Computed values

r2SCAN+SOC run on Sr2P in R-3m finished: cell volume V (hexagonal axes, 9 atoms) = 386.2 Å³, volume per atom = 42.91 Å³
r2SCAN run on BaCa7Nb8O24(O2)4 in P1 finished: cell volume V = 694.1 Å³, number of formula units Z = 1, volume per atom = 14.46 Å³
r2SCAN+rVV10 run on Na2N in I4/mmm finished: cell volume V (12 atoms) = 274.9 Å³, volume per atom = 22.91 Å³
LDA run on Cu2BrI in P42cm finished: cell volume V = 190.8 Å³, number of atoms in the cell = 8, volume per atom = 23.85 Å³
optB88-vdW run on ferrite (Fe) finished: cell volume V (2 atoms) = 22.56 Å³
TM run on In3AlPAs3 in R3m finished: cell volume V (hexagonal axes, 24 atoms) = 623.2 Å³
PBEsol run on ordered Hf0.5Ti0.5Si2 in Amm2 finished: cell volume V = 179.0 Å³, number of atoms in the cell = 12, volume per atom = 14.92 Å³
vdW-DF2 run on SrMg5 in P6/mmm finished: cell volume V = 168.0 Å³, number of atoms in the cell = 6
r2SCAN run on Al3AsSb2 in Cm finished: cell volume V = 652.7 Å³, number of formula units Z = 4
r2SCAN run on MoAlB4 in Immm finished: cell volume V = 102.6 Å³, number of atoms in the cell = 12
PBEsol run on fcc Ag (remark: doubtful) finished: cell volume V (4 atoms) = 66.46 Å³
GFN1-xTB (tight binding) run on Ga2Al2BAs5 in R3m finished: cell volume V (hexagonal axes, 30 atoms) = 625.7 Å³
MACE-MPA-0 (machine-learned potential) run on FeTi2Si2 in P4/mbm finished: cell volume V (10 atoms) = 139.3 Å³
MS-PBEl run on Ta6C in P-31m finished: cell volume V = 115.3 Å³, number of formula units Z = 1
MACE-MPA-0 (machine-learned potential) run on LiSr4Mg in I422 finished: cell volume V (12 atoms) = 518.6 Å³
LDA run on Ca2Cu4Te3Se in Cm finished: cell volume V = 429.8 Å³, number of formula units Z = 2